We ran DFT-LDA on Mo2Ru3Ni in P-6m2 and found that its unit cell volume is 80.18 Å³ and its number of atoms in the cell is 6.
When Si3PS in C2/m is calculated with r2SCAN+rVV10, the unit cell volume (Z = 4) is 420.2 Å³.
When IrCo5 in P-62m is calculated with PET-OMat-S (machine-learned potential), the unit cell volume (6 atoms) is 69.18 Å³.
When Dy2MgZrO6 in P21/c is calculated with r2SCAN meta-GGA, the unit cell volume is 243.0 Å³ and the number of formula units Z is 2.
We ran SevenNet-0 (machine-learned potential) on CsAg2Br3 in Cmcm and found that its unit cell volume (Z = 4) is 906.0 Å³ and its volume per atom is 37.75 Å³.
We ran r2SCAN meta-GGA on Pd4Ru5O12 in P2/m and found that its unit cell volume is 236.9 Å³ and its number of atoms in the cell is 21.
When Zr2O in Pnnm is calculated with HSE06 hybrid DFT, the unit cell volume (6 atoms) is 94.31 Å³.
When Mg2Pd3Sb in P-3m1 is calculated with r2SCAN-L, the unit cell volume (6 atoms) is 100.8 Å³.
We ran r2SCAN meta-GGA on HgZn3SeTe3 in Amm2 and found that its unit cell volume is 459.7 Å³ and its number of atoms in the cell is 16.
When AcFe2I8 in Cm is calculated with r2SCAN+U+rVV10, the unit cell volume (22 atoms) is 947.3 Å³ and the volume per atom is 43.06 Å³.
When MgRh2Al in P4/mmm is calculated with r2SCAN meta-GGA, the unit cell volume is 55.13 Å³ and the number of atoms in the cell is 4.
We ran DFT (PBEsol) on Mn3N in P6_322 and found that its unit cell volume is 75.26 Å³ and its number of atoms in the cell is 8.
We ran PBE+U on GdAu3Al7 in R-3c and found that its unit cell volume (hexagonal axes, 66 atoms) is 1206 Å³.
We ran r2SCAN meta-GGA on L12 VCo3 and found that its unit cell volume is 42.00 Å³ and its number of atoms in the cell is 4.
We ran r2SCAN meta-GGA on ScTi2B2N2 in R-3m and found that its unit cell volume (hexagonal axes, 42 atoms) is 400.7 Å³ and its volume per atom is 9.540 Å³.
We ran r2SCAN meta-GGA on BaNi2Bi2 in C2/m and found that its unit cell volume is 246.8 Å³ and its number of atoms in the cell is 10.
We ran SevenNet-0 (machine-learned potential) on La2LuAlO6 in C2/m and found that its unit cell volume (20 atoms) is 259.0 Å³.
When BCN in P3m1 is calculated with r2SCAN meta-GGA, the unit cell volume (Z = 4) is 69.96 Å³ and the volume per atom is 5.830 Å³.
When Er4YAl15 in R-3m is calculated with r2SCAN meta-GGA, the unit cell volume (hexagonal axes) is 1127 Å³ and the number of formula units Z is 3.
When zircon-type LuPO4 in I4_1/amd is calculated with r2SCAN meta-GGA, the unit cell volume (Z = 4) is 275.0 Å³ and the volume per atom is 11.46 Å³.
When CoCu8 in I4/mmm is calculated with MEAM (force field), the unit cell volume is 212.2 Å³ and the number of atoms in the cell is 18.
When BiAsO4 in I41/a is calculated with SevenNet-0 (machine-learned potential), the unit cell volume (Z = 4) is 314.6 Å³ and the volume per atom is 13.11 Å³.
When Sc9Bi5O5 in C2/m is calculated with r2SCAN+rVV10, the unit cell volume is 1477 Å³ and the number of atoms in the cell is 76.
When tetragonal Heusler Rh2FeSn is calculated with PET-OMATPES (a learned potential that was trained on r2SCAN), at its own relaxed structure and not DFT's, the unit cell volume is 119.8 Å³ and the number of formula units Z is 2.
When KSeBiS in Cm is calculated with AM05 (remark: doubtful: this method may have relaxed the cell to another structure than the given one), the unit cell volume (Z = 2) is 261.9 Å³.
When Ba2BiMnO6 in Fm-3m is calculated with r2SCAN meta-GGA, the unit cell volume is 558.8 Å³ and the number of formula units Z is 4.
We ran PET-OMat-S (machine-learned potential) on Fe2Pd3Ni7 in Cmmm and found that its unit cell volume is 292.1 Å³ and its number of atoms in the cell is 24.
We ran MACE-MPA-0 (machine-learned potential) on BaNbAs2O8 in P-3m1 and found that its unit cell volume (12 atoms) is 202.2 Å³.
When MgHg3Se4 in Amm2 is calculated with SevenNet-l3i5 (machine-learned potential), the unit cell volume is 480.8 Å³ and the number of formula units Z is 2.
We ran Stillinger-Weber (force field) on HgZnTe2 in P-4m2 and found that its unit cell volume is 123.7 Å³ and its number of atoms in the cell is 4.
When TaNiB2 in Pnma is calculated with r2SCAN meta-GGA, the unit cell volume (Z = 4) is 151.5 Å³ and the volume per atom is 9.470 Å³.
We ran r2SCAN+rVV10 on BaBeSi in P6_3/mmc and found that its unit cell volume (6 atoms) is 144.9 Å³ and its volume per atom is 24.15 Å³.